r2SCAN meta-GGA gives Al1 In3 N4 in Cm a net magnetisation of 0.00 μB per formula unit.